When cubic Mg-Ir-Ni-Ga compound MgIrNiGa in #216 is calculated with r2SCAN, the density of electronic states g(E) within roughly 0.2 eV on either side of the Fermi level is 0.426 states/eV per atom, the average Fermi velocity is 5.112 10⁵ m/s, the G_VRH is 50.15 GPa, the E_Hill is 137.0 GPa, the single-crystal elastic constant C11 is 193.1 GPa and the single-crystal elastic constant C12 is 159.4 GPa.

We ran OFR2 on cubic Al-Y-Mg compound AlYMg2 in #225 and found that its density of electronic states g(E) within roughly 0.2 eV on either side of the Fermi level is 0.408 states/eV per atom and its average Fermi velocity is 5.712 10⁵ m/s.